{"compound": "Ga₄Ni₈HfMg₃", "space_group": "Pmmm", "method": "r²SCAN, quasi-harmonic to first order, at constant pressure, with the electrons' part, if any", "constant-pressure heat capacity Cp at 300 K computed with the r2SCAN functional [J/(mol K)]": 389}
{"compound": "BeSeO4", "space_group": "I-4", "method": "r²SCAN+rVV10, quasi-harmonic to first order, at constant pressure, with the electrons' part, if any", "constant-pressure heat capacity Cp at 300 K computed with the r2SCAN functional [J/(mol K)]": 95.4}
{"compound": "Os₂ThP₂", "space_group": "Pnma", "method": "r²SCAN, quasi-harmonic to first order, at constant pressure, with the electrons' part, if any", "constant-pressure heat capacity Cp at 300 K computed with the r2SCAN functional [J/(mol K)]": 113.0}
{"compound": "MoGa₆O₁₂", "space_group": "R3̄", "method": "r²SCAN, quasi-harmonic to first order, at constant pressure, with the electrons' part, if any", "constant-pressure heat capacity Cp at 300 K computed with the r2SCAN functional [J/(mol K)]": 365}